Calculated properties

1. SnPtS₂Se₂ (Pm, monoclinic): PBE+D3(BJ) volume of the conventional unit cell (6 atoms) 127.5 Å³
2. Hg2AuTe2I (C2): r2SCAN+rVV10 unit-cell volume 955.7 Å³, number of atoms in the cell 24
3. 2H-SiC: SevenNet-0 (machine-learned potential) conventional cell volume 41.99 Å³, number of formula units Z 2
4. MoCo (P4/mmm): GGA-PBE conventional cell volume 25.99 Å³, number of formula units Z 1
5. VAl2 (P6/mmm): LDA unit cell volume 42.19 Å³, number of atoms in the cell 3, volume per atom 14.06 Å³
6. Ca2IrGaC6 (P-6m2): r²SCAN unit cell volume 137.4 Å³, number of atoms in the cell 10
7. AlCdInO₄ (R3m, rhombohedral): r²SCAN conventional cell volume (hexagonal axes, Z = 3) 256.6 Å³
8. B2 ScRu (Pm-3m): GGA-PBE cell volume V 33.07 Å³, number of atoms in the cell 2
9. HfNb2P (Cmcm): PET-OMat-S (machine-learned potential) conventional cell volume (Z = 4) 281.6 Å³
10. In₄GaBN₆ (P3, trigonal): LAK unit cell volume (12 atoms) 159.7 Å³
11. NaCsGeBr6 (F-43m): PET-MAD-S 1.6 (machine-learned potential) cell volume V 1285 Å³, number of atoms in the cell 36, volume per atom 35.69 Å³
12. Hg₂GeTe₄ (I-4, tetragonal): r2SCAN+rVV10 cell volume (14 atoms) 455.8 Å³
13. antifluorite Li2S (Fm-3m): GGA-PBEsol unit cell volume 180.9 Å³, number of atoms in the cell 12
14. Mg₄CdZnAs₄ (Pm, monoclinic): vdW-DF-cx volume of the conventional unit cell (10 atoms) 211.9 Å³
15. PdAu₅Al₆ (C2/m, monoclinic): MACE-MPA-0 (machine-learned potential) conventional cell volume (Z = 2) 407.2 Å³
16. (SF3)(BF4) (Pnma): r2SCAN+rVV10 unit cell volume 443.2 Å³, number of formula units Z 4